r²SCAN+U run on tetragonal CsK₂MnO₄ (I4̄2m) finished: cell volume = 316.0 Å³, number of formula units Z = 2
MACE-MPA-0+D3(BJ) (machine-learned potential) run on tetragonal Sr₃TiSnO₇ (I4mm) finished: volume of the unit cell = 329.0 Å³, number of formula units Z = 2
PET-OMat-S (machine-learned potential) run on Pt4Al3In3 (Cm) finished: volume of the conventional unit cell = 368.1 Å³, number of formula units Z = 2
DFT (PBEsol) run on hexagonal ZrSe (P6₃/mmc) finished: unit cell volume (4 atoms) = 77.06 Å³, volume per atom = 19.26 Å³